Computed values

InSbSiTe4, 2D sheet
functional: HSE06@PBE
calculated band gap: 0.41 eV

Pt8CuGa2 [C2/m]
functional: r2SCAN meta-GGA
permittivity at 633 nm (ε1): -11
permittivity at 633 nm (ε2): 24

La2NiO4 [Cmce], inner-shell 1s electrons of O atoms
functional: HSE06 hybrid DFT
binding energy from the valence band top: 527.30 eV

Ba2Sn3S8 [C2/m]
functional: r2SCAN+rVV10
elastic constant (C46): -0.9 GPa

B2 RhIn, -0.5% (110) biaxial strain
functional: HSE06 hybrid DFT
calculated band gap: 0.00 eV

Rh2O3(III)-type In2O3, conduction-band electrons
functional: r2SCAN + SOC
Seebeck coefficient at 900 K (doping 1e+18 per cm³): -424 μV/K
Seebeck coefficient at 900 K (doping 1e+19 per cm³): -232 μV/K
Seebeck coefficient at 900 K (doping 1e+20 per cm³): -80 μV/K

RhSb2O6 [P42/mnm]
functional: r2SCAN meta-GGA
colour CIELAB (L*): 49
colour CIELAB (a*): -6
colour CIELAB (b*): 9
colour CIELAB (C*): 11

FeIBr5 [C2/c]
functional: r2SCAN+U+rVV10
calculated layer band gap: 0.00 eV

Ta2NiPd6 [Fmmm]
functional: r2SCAN meta-GGA
nearest neighbours (Ta–Pd): 2.61 Å
nearest neighbours (Ta–Ni): 2.65 Å

C13H17BCl2N2 [Cc]
functional: r2SCAN+rVV10 shifted to the HSE06 gap
onset of direct absorption at 1 per μm: 4.95 eV
calculated onset above band gap: 0.01 eV
onset of direct absorption at 10 per μm: 5.01 eV
direct absorption at 589 nm: 0.00 per μm
efficiency of an ideal solar cell 0.5 μm thick by direct absorption: 0.0 %

SrMgBi2 [I4/mmm]
functional: r2SCAN+rVV10
remark: metallic, and in good metals electrons carry most of the heat
bulk over shear modulus: 1.38
longitudinal sound speed: 3.19 km/s
transverse sound speed: 1.94 km/s
mean sound speed: 2.14 km/s
Debye temperature: 202 K
minimum lattice thermal conductivity: 0.39 W/(m K)

La3Mg3Pt2In [P-62m]
functional: r2SCAN meta-GGA
quadrupole coupling size (Mg): 0.969 MHz
highest NQR line (Mg): 0.286 MHz
field gradient Vzz (In): -5.16 ×10²¹ V/m²
field gradient's asymmetry (In): 0.00
quadrupole coupling size (In): 96.3 MHz
highest NQR line (In): 16.1 MHz